Compound, Space group, Case, Method, Remark, q (only stable state) [e]
alpha-stannous oxide, "P4/nmm, No. 129", N(O)-N(O), hybrid DFT (HSE06), shallow levels aren't counted, -2